DFT results

revTPSS predicts that Al₃N₂As (P3m1, #156) has a volume of the unit cell (Z = 2) of 166.0 Å³.
DFT-LDA gives TaRu₃ (Pm-3m, #221) a volume of the unit cell of 56.34 Å³ and a number of formula units Z of 1.